| crystal | space group | method | remark | result |
|---|---|---|---|---|
| Y2Ru2Al | Immm, No. 71 | DFT-r2SCAN | - | highest phonon frequency ω_max 322 1/cm; average phonon frequency 150 1/cm; Debye temperature Θ_D based on the mean phonon frequency ⟨ω⟩ 287 K; largest phonon DOS gap 45 1/cm; zero-point energy (ZPE) 27.8 meV atom⁻¹; c_v at 298 K 0.291 kJ/(kg K) |
| Ta3S4 | P63/m | DFT-r2SCAN | - | highest phonon frequency ω_max 393 1/cm; average phonon frequency 233 1/cm; Debye temperature Θ_D based on the mean phonon frequency ⟨ω⟩ 447 K; largest phonon DOS gap 88 1/cm; zero-point energy (ZPE) 43.3 meV atom⁻¹; c_v at 298 K 0.230 kJ/(kg K) |
| Sr2RhRuO6 | R-3, No. 148 | DFT-r2SCAN | may be too low, without LO-TO splitting | highest phonon frequency ω_max 709 1/cm |
| MnGa2 | P4/mmm | DFT-r2SCAN | - | highest phonon frequency ω_max 322 1/cm; average phonon frequency 176 1/cm; Debye temperature Θ_D based on the mean phonon frequency ⟨ω⟩ 339 K; largest phonon DOS gap 0 1/cm; zero-point energy (ZPE) 32.8 meV atom⁻¹; c_v at 298 K 0.359 kJ/(kg K) |